Computed values

compound	space group	system	lab value	method	result
magnesium orthostannate (Mg$_2$SnO$_4$)	Pbam	-	Mg2SnO4 (Fd-3m): density = 4.74 g/cm³	r2SCAN meta-GGA	D$_{calc}$ 4.95 g cm⁻³; ΔE vs. competing phases 43 meV/atom; cohesive energy (E$_{coh}$) 5.05 eV/atom
Th3Al2Si3H	P-62m	-	-	r2SCAN meta-GGA	D$_{calc}$ 7.33 g cm⁻³; ΔE vs. competing phases -18 meV/atom; cohesive energy (E$_{coh}$) 5.24 eV/atom; density of states at the Fermi level 0.59 per eV per atom
Ca$_3$Lu$_2$P$_4$	C2/m	-	-	r2SCAN+rVV10	D$_{calc}$ 4.21 g cm⁻³; ΔE vs. competing phases 151 meV/atom; cohesive energy (E$_{coh}$) 4.73 eV/atom
potassium metaborate (KBO$_2$)	R-3c	-	density = 2.3 g/cm³ (298 K)	r2SCAN meta-GGA	D$_{calc}$ 2.40 g cm⁻³; ΔE vs. competing phases -49 meV/atom; cohesive energy (E$_{coh}$) 5.65 eV/atom
CsCuF$_6$	R-3	-	-	r2SCAN meta-GGA	D$_{calc}$ 3.94 g cm⁻³; ΔE vs. competing phases 30 meV/atom; cohesive energy (E$_{coh}$) 2.88 eV/atom
Ba2GeSi	Amm2	-	-	r2SCAN+rVV10	D$_{calc}$ 4.91 g cm⁻³; ΔE vs. competing phases 7 meV/atom; cohesive energy (E$_{coh}$) 3.98 eV/atom; density of states at the Fermi level 0.24 per eV per atom
LaRh$_3$B$_2$	P6/mmm	-	-	r2SCAN meta-GGA	D$_{calc}$ 9.52 g cm⁻³; ΔE vs. competing phases 20 meV/atom; cohesive energy (E$_{coh}$) 6.16 eV/atom; density of states at the Fermi level 0.48 per eV per atom
CaPtIn	Pnma	-	-	r2SCAN meta-GGA	D$_{calc}$ 8.66 g cm⁻³; ΔE vs. competing phases -29 meV/atom; cohesive energy (E$_{coh}$) 4.33 eV/atom; density of states at the Fermi level 0.42 per eV per atom
KSiB$_3$	Cm	-	-	r2SCAN+rVV10	D$_{calc}$ 2.61 g cm⁻³; ΔE vs. competing phases 94 meV/atom; cohesive energy (E$_{coh}$) 4.95 eV/atom
LaZnGeH	P3m1	-	-	r2SCAN meta-GGA	D$_{calc}$ 6.59 g cm⁻³; ΔE vs. competing phases -88 meV/atom; cohesive energy (E$_{coh}$) 3.68 eV/atom
IrPt$_3$	Pm-3m	-	-	GGA-PBEsol	D$_{calc}$ 21.90 g cm⁻³; mean NN distance 2.752 Å; lattice parameter a 3.892 Å; average distance from Pt to its 12 nearest neighbors 2.752 Å; average distance from Ir to its 12 nearest neighbors 2.752 Å
CsTlF$_4$	P4/mmm	-	CsTlF4 (Pca21): density = 5.86 g/cm³ (X-ray)	r2SCAN+rVV10	D$_{calc}$ 5.40 g cm⁻³; ΔE vs. competing phases 61 meV/atom; cohesive energy (E$_{coh}$) 3.50 eV/atom
K$_2$Ag	P6/mmm	-	-	GGA-PBE	D$_{calc}$ 2.58 g cm⁻³; ΔE vs. competing phases 180 meV/atom; cohesive energy (E$_{coh}$) 1.25 eV/atom; density of states at the Fermi level 0.40 per eV per atom
neptunium disilicide (NpSi$_2$)	I4$_1$/amd	spin polarization neglected	NpSi2 (I41/amd): density = 9.08 g/cm³ (X-ray)	r2SCAN meta-GGA	D$_{calc}$ 9.37 g cm⁻³; cohesive energy (E$_{coh}$) 4.54 eV/atom; density of states at the Fermi level 2.642 per eV per atom
AcAgO$_3$	Pm-3m	-	-	r2SCAN meta-GGA	D$_{calc}$ 9.15 g cm⁻³; ΔE vs. competing phases 155 meV/atom; cohesive energy (E$_{coh}$) 4.81 eV/atom; density of states at the Fermi level 0.18 per eV per atom
Nb6IrPt	Pm-3	-	-	r2SCAN meta-GGA	D$_{calc}$ 11.42 g cm⁻³; ΔE vs. competing phases -3 meV/atom; cohesive energy (E$_{coh}$) 6.90 eV/atom; density of states at the Fermi level 0.88 per eV per atom